3C-SiC [F-43m], Bi–vacancy pair moving on the Si sublattice, neutral, unpaired electrons: 1
functional: HSE06
remark: The lowest form's or the saddle's largest moves, in the smaller cell and then in HSE06, add up to over 0.8 Å, so HSE06's value is less sure
migration barrier for 3D diffusion: 5.66 eV
highest saddle-point energy for solute jumps: 4.75 eV